Simulation summary

SevenNet-0 (machine-learned potential) gives Pt2Rh4Sc2B (#139) a unit-cell volume (18 atoms) of 268.9 Å³ and a volume per atom of 14.94 Å³.
r2SCAN gives Pb3MgSe4 (#215) a unit-cell volume of 289.0 Å³ and a number of formula units Z of 1.
PET-OMAD-S (machine-learned potential) predicts that Ta3Mo5 (C2) has a unit-cell volume (16 atoms) of 257.5 Å³ and a volume per atom of 16.09 Å³.
r2SCAN predicts that Mo3As7 (#229) has a unit-cell volume of 700.0 Å³, a number of formula units Z of 4 and a volume per atom of 17.50 Å³.
LDA gives SrBaF4 (#123) a unit-cell volume of 101.1 Å³, a number of formula units Z of 1 and a volume per atom of 16.84 Å³.
optB88-vdW predicts that IrZn2 (Fm-3m) has a unit-cell volume (12 atoms) of 207.6 Å³ and a volume per atom of 17.30 Å³.
r2SCAN predicts that Sn2Ni9Nb (#123) has a unit-cell volume of 148.4 Å³ and a number of atoms in the cell of 12.
r2SCAN+rVV10 gives InCd2AgS4 (#121) a unit-cell volume of 394.1 Å³ and a number of atoms in the cell of 16.
LDA+U gives VH4O2ICl (#8) (remark: not the ground state) a unit-cell volume (18 atoms) of 249.7 Å³.
PET-OMat-S (machine-learned potential) predicts that NiFeTi4 (#123) has a unit-cell volume (6 atoms) of 86.22 Å³.
optB86b-vdW predicts that VNb2CN2 (#38) has a unit-cell volume (Z = 2) of 125.3 Å³ and a volume per atom of 10.44 Å³.
r2SCAN gives magnesium orthostannate (#164) a unit-cell volume (Z = 2) of 168.2 Å³.
r2SCAN+rVV10 gives Na8Au2Te5Cl30 (P-1) a unit-cell volume (45 atoms) of 1195 Å³.
PBEsol gives SnSrNa2S4 (#121) a unit-cell volume of 359.4 Å³ and a number of formula units Z of 2.
SevenNet-l3i5 (machine-learned potential) predicts that Ni2Ti2GeSi (#31) has a unit-cell volume of 163.6 Å³ and a number of formula units Z of 2.
PBEsol predicts that LaPdSe (P63/mmc) has a unit-cell volume of 261.4 Å³ and a number of formula units Z of 4.
r2SCAN gives In5Pt3Hf (#156) a unit-cell volume (Z = 1) of 195.8 Å³.
r2SCAN+rVV10 predicts that CTeO5 (#129) has a unit-cell volume of 197.4 Å³ and a number of formula units Z of 2.
r2SCAN predicts that Pd12BaB4 (#204) has a unit-cell volume (Z = 2) of 504.9 Å³ and a volume per atom of 14.85 Å³.
r2SCAN predicts that Zr2W3Si4 (#12) has a unit-cell volume of 285.2 Å³, a number of atoms in the cell of 18 and a volume per atom of 15.84 Å³.
PET-OMAD-S (machine-learned potential) predicts that Nb2GaC (R-3m) has a unit-cell volume (hexagonal axes, 12 atoms) of 171.2 Å³.
r2SCAN predicts that Ga2GeO (#122) has a unit-cell volume (Z = 4) of 272.5 Å³.
AM05 predicts that InZn2PdSr (#44) has a unit-cell volume (10 atoms) of 213.3 Å³.
r2SCAN gives Sn3Ce (#221) a unit-cell volume (4 atoms) of 106.3 Å³.
r2SCAN+rVV10 gives Pb4KCs3O6 (#146) a unit-cell volume (hexagonal axes) of 1051 Å³ and a number of formula units Z of 3.
r2SCAN+rVV10 gives Pr4SnBi2 (I-42d) a unit-cell volume (28 atoms) of 910.3 Å³.
r2SCAN+D3(BJ) predicts that Sn6BiAs3 (R-3m) has a unit-cell volume (hexagonal axes, Z = 3) of 951.1 Å³.
r2SCAN gives Ba3SiO (#221) a unit-cell volume (5 atoms) of 154.2 Å³.
r2SCAN predicts that MnNiZn (Cmcm) has a unit-cell volume of 149.5 Å³ and a number of atoms in the cell of 12.
r2SCAN predicts that V4ZnS8 (#216) has a unit-cell volume (52 atoms) of 930.3 Å³.
PBE+D3(BJ) gives W2VNbS4Se4 (#187) a unit-cell volume of 223.9 Å³ and a number of formula units Z of 1.
r2SCAN gives Mn3Si (Pm-3n) a unit-cell volume of 101.9 Å³ and a number of atoms in the cell of 8.